When CePS (space group Pnma) is calculated with r²SCAN, the hull distance is 0.0 meV atom⁻¹, the E_coh is 5.27 eV per atom, the density of states at the Fermi level is 0.17 per eV per atom, the Sommerfeld constant without mass enhancement is 1.17 mJ/(mol K²) and the calculated density is 5.04 g cm⁻³.
We ran r²SCAN on the barium vanadium arsenide BaV2As2 (space group I4/mmm) and found that its hull distance is 0.0 meV atom⁻¹, its E_coh is 4.30 eV per atom, its density of states at the Fermi level is 0.42 per eV per atom, its Sommerfeld constant without mass enhancement is 4.90 mJ/(mol K²) and its calculated density is 5.81 g cm⁻³.
We ran r²SCAN on Cu4Ag intermetallic (space group P4/nmm) and found that its hull distance is 52 meV atom⁻¹, its E_coh is 3.64 eV per atom, its density of states at the Fermi level is 0.28 per eV per atom, its Sommerfeld constant without mass enhancement is 3.35 mJ/(mol K²) and its calculated density is 9.51 g cm⁻³.
When the titanium vanadium carbide Ti5VC5 (space group C2/m) is calculated with r²SCAN, the hull distance is 75 meV atom⁻¹, the E_coh is 6.87 eV per atom, the density of states at the Fermi level is 0.37 per eV per atom, the Sommerfeld constant without mass enhancement is 9.6 mJ/(mol K²) and the calculated density is 4.92 g cm⁻³.
When Co2RuIr9 intermetallic (space group P4/mmm) is calculated with r²SCAN, the hull distance is 26 meV atom⁻¹, the E_coh is 6.65 eV per atom, the density of states at the Fermi level is 0.86 per eV per atom, the Sommerfeld constant without mass enhancement is 24.5 mJ/(mol K²), the calculated density is 19.68 g cm⁻³ and the formation energy per atom including spin-orbit coupling is -0.006 eV per atom.
We ran r²SCAN on Ca2MnPd3Ge4 (space group P-4m2) and found that its hull distance is 53 meV atom⁻¹, its E_coh is 4.15 eV per atom, its density of states at the Fermi level is 0.43 per eV per atom, its Sommerfeld constant without mass enhancement is 10.1 mJ/(mol K²) and its calculated density is 6.56 g cm⁻³.
When MAX-phase GaMn2C is calculated with r²SCAN, the hull distance is 0.0 meV atom⁻¹, the E_coh is 4.40 eV per atom, the density of states at the Fermi level is 0.39 per eV per atom, the Sommerfeld constant without mass enhancement is 3.64 mJ/(mol K²) and the calculated density is 7.05 g cm⁻³. In experiments on it, the density is 6.96 g/cm³ (theoretical density from lattice parameters).
When Mg2PtSn (space group P63/mmc) is calculated with r²SCAN, the hull distance is 20 meV atom⁻¹, the E_coh is 3.69 eV per atom, the density of states at the Fermi level is 0.18 per eV per atom, the Sommerfeld constant without mass enhancement is 1.68 mJ/(mol K²), the calculated density is 7.72 g cm⁻³ and the formation energy per atom including spin-orbit coupling is -0.586 eV per atom.
When the thorium iridium chloride Th2IrCl2 (space group C2/m) is calculated with r2SCAN+rVV10, the hull distance is 0.0 meV atom⁻¹, the E_coh is 6.34 eV per atom, the density of states at the Fermi level is 0.66 per eV per atom, the Sommerfeld constant without mass enhancement is 7.85 mJ/(mol K²), the calculated density is 8.57 g cm⁻³ and the formation energy per atom including spin-orbit coupling is -1.741 eV per atom.
When NbPd2Pt3 (space group P21/m) is calculated with r²SCAN, the hull distance is 14 meV atom⁻¹, the E_coh is 5.77 eV per atom, the density of states at the Fermi level is 0.54 per eV per atom, the Sommerfeld constant without mass enhancement is 7.68 mJ/(mol K²), the calculated density is 16.06 g cm⁻³ and the formation energy per atom including spin-orbit coupling is -0.478 eV per atom.
We ran r²SCAN on the yttrium magnesium cobalt boride Y2MgCo5B2 (space group P4/mbm) and found that its hull distance is 150 meV atom⁻¹, its E_coh is 4.76 eV per atom, its density of states at the Fermi level is 0.49 per eV per atom, its Sommerfeld constant without mass enhancement is 11.5 mJ/(mol K²) and its calculated density is 6.68 g cm⁻³.
We ran r²SCAN on the yttrium rhodium iridium silicide Y2RhIr3Si4 (space group P-4m2) and found that its hull distance is 0.0 meV atom⁻¹, its E_coh is 6.56 eV per atom, its density of states at the Fermi level is 0.37 per eV per atom, its Sommerfeld constant without mass enhancement is 8.7 mJ/(mol K²), its calculated density is 9.85 g cm⁻³ and its formation energy per atom including spin-orbit coupling is -1.170 eV per atom.
When Hf9W4Co (space group P63/mmc) is calculated with r²SCAN, the hull distance is 16 meV atom⁻¹, the E_coh is 6.82 eV per atom, the density of states at the Fermi level is 0.93 per eV per atom, the Sommerfeld constant without mass enhancement is 30.7 mJ/(mol K²), the calculated density is 14.52 g cm⁻³ and the formation energy per atom including spin-orbit coupling is -0.114 eV per atom.
When EuTiO3 (space group I4/mcm) is calculated with r²SCAN, the hull distance is 0.0 meV atom⁻¹, the E_coh is 6.54 eV per atom, the density of states at the Fermi level is 0.26 per eV per atom, the Sommerfeld constant without mass enhancement is 3.05 mJ/(mol K²) and the calculated density is 6.98 g cm⁻³. When EuTiO3 (perovskite type, Pm-3m) is measured, the density is 6.952 g/cm³ (X-ray cell volume).
We ran r²SCAN on Y2Zn5Al3 (space group P-4m2) and found that its hull distance is 66 meV atom⁻¹, its E_coh is 3.01 eV per atom, its density of states at the Fermi level is 0.32 per eV per atom, its Sommerfeld constant without mass enhancement is 7.5 mJ/(mol K²) and its calculated density is 5.32 g cm⁻³.
We ran r²SCAN on Y2MgZn4 (space group C2/m) and found that its hull distance is 35 meV atom⁻¹, its E_coh is 2.63 eV per atom, its density of states at the Fermi level is 0.50 per eV per atom, its Sommerfeld constant without mass enhancement is 8.26 mJ/(mol K²) and its calculated density is 5.53 g cm⁻³.
When Zr4VRu5 intermetallic (space group P4/mmm) is calculated with r²SCAN, the hull distance is 53 meV atom⁻¹, the E_coh is 6.48 eV per atom, the density of states at the Fermi level is 0.37 per eV per atom, the Sommerfeld constant without mass enhancement is 8.6 mJ/(mol K²) and the calculated density is 9.24 g cm⁻³.
When La3Ga5 intermetallic (space group Cmcm) is calculated with r²SCAN, the hull distance is 57 meV atom⁻¹, the E_coh is 3.98 eV per atom, the density of states at the Fermi level is 0.53 per eV per atom, the Sommerfeld constant without mass enhancement is 10.00 mJ/(mol K²) and the calculated density is 6.37 g cm⁻³.
When TaVFe4 intermetallic (space group F-43m) is calculated with r²SCAN, the hull distance is 100 meV atom⁻¹, the E_coh is 5.23 eV per atom, the density of states at the Fermi level is 0.89 per eV per atom, the Sommerfeld constant without mass enhancement is 12.60 mJ/(mol K²), the calculated density is 9.78 g cm⁻³ and the formation energy per atom including spin-orbit coupling is -0.018 eV per atom.
We ran r²SCAN on Zr3Co2Au intermetallic (space group P4/mmm) and found that its hull distance is 38 meV atom⁻¹, its E_coh is 5.37 eV per atom, its density of states at the Fermi level is 0.63 per eV per atom, its Sommerfeld constant without mass enhancement is 8.94 mJ/(mol K²), its calculated density is 9.22 g cm⁻³ and its formation energy per atom including spin-orbit coupling is -0.385 eV per atom.
We ran r²SCAN on Ni4CBi2 (space group I4/mmm) and found that its hull distance is 135 meV atom⁻¹, its E_coh is 4.26 eV per atom, its density of states at the Fermi level is 0.47 per eV per atom, its Sommerfeld constant without mass enhancement is 7.70 mJ/(mol K²), its calculated density is 10.57 g cm⁻³ and its formation energy per atom including spin-orbit coupling is 0.176 eV per atom.
We ran r²SCAN on TiNb2Bi intermetallic (space group Cmcm) and found that its hull distance is 19 meV atom⁻¹, its E_coh is 5.08 eV per atom, its density of states at the Fermi level is 0.77 per eV per atom, its Sommerfeld constant without mass enhancement is 7.28 mJ/(mol K²), its calculated density is 9.16 g cm⁻³ and its formation energy per atom including spin-orbit coupling is -0.095 eV per atom.
We ran r²SCAN on Ta2NbFe3 intermetallic (space group P4/mmm) and found that its hull distance is 63 meV atom⁻¹, its E_coh is 6.07 eV per atom, its density of states at the Fermi level is 0.67 per eV per atom, its Sommerfeld constant without mass enhancement is 9.54 mJ/(mol K²), its calculated density is 11.94 g cm⁻³ and its formation energy per atom including spin-orbit coupling is -0.021 eV per atom.
When ScNiPtZn (space group F-43m) is calculated with r²SCAN, the hull distance is 76 meV atom⁻¹, the E_coh is 4.67 eV per atom, the density of states at the Fermi level is 0.57 per eV per atom, the Sommerfeld constant without mass enhancement is 5.36 mJ/(mol K²), the calculated density is 10.26 g cm⁻³ and the formation energy per atom including spin-orbit coupling is -0.697 eV per atom.